DFT results

According to HSEsol, cubic strontium lutetium oxide (No. 227) has a theoretical E_gap of 4.79 eV.

According to DD-RSH-CAM with spin-orbit coupling, scheelite-type strontium molybdate (No. 88) has a theoretical E_gap of 7.01 eV.

According to DFT-r2SCAN, rhombohedral CaOsF₆ (No. 166) has a theoretical E_gap of 0.52 eV.

According to DFT-HSE06, rhombohedral La₈CSe₄S₃ (No. 166) has a theoretical E_gap of 0.00 eV.